C11H14N2O2 (C2/c, #15)
functional: r²SCAN+rVV10
E_hull: 208 meV atom⁻¹
E_coh: 4.74 eV atom⁻¹
mass density: 1.39 g/cm³

scandium vanadate (C2/m, #12)
functional: r²SCAN
E_hull: 88 meV atom⁻¹
E_coh: 6.39 eV atom⁻¹
mass density: 3.49 g/cm³
experiment: ScVO4 (I41/amd): density 3600 kg/m³

yttrium(III) telluride (P-1, #2)
functional: r²SCAN+rVV10
E_hull: 11 meV atom⁻¹
E_coh: 4.91 eV atom⁻¹
mass density: 5.32 g/cm³
ΔH_f (incl. SOC): -1.665 eV atom⁻¹

RbMgAuTe2 (Cmme, #67)
functional: r²SCAN+rVV10
E_hull: 21 meV atom⁻¹
E_coh: 3.14 eV atom⁻¹
mass density: 5.60 g/cm³
ΔH_f (incl. SOC): -0.830 eV atom⁻¹

Ba2CaReO6 (P-1, #2)
functional: r²SCAN
E_hull: 0.0 meV atom⁻¹
E_coh: 5.85 eV atom⁻¹
mass density: 6.75 g/cm³
ΔH_f (incl. SOC): -2.777 eV atom⁻¹

InPuVCl6 (P-31c, #163)
functional: r²SCAN+U+rVV10
E_hull: 66 meV atom⁻¹
mass density: 3.88 g/cm³
ΔH_f (incl. SOC): -1.755 eV atom⁻¹

RbPdIO6 (P312, #149)
functional: r²SCAN
E_hull: 0.0 meV atom⁻¹
E_coh: 3.30 eV atom⁻¹
mass density: 4.66 g/cm³
ΔH_f (incl. SOC): -0.718 eV atom⁻¹

CsRb3Hg2Pb2 (Pm)
functional: r²SCAN
E_hull: 10 meV atom⁻¹
E_coh: 1.49 eV atom⁻¹
mass density: 5.64 g/cm³
ΔH_f (incl. SOC): -0.341 eV atom⁻¹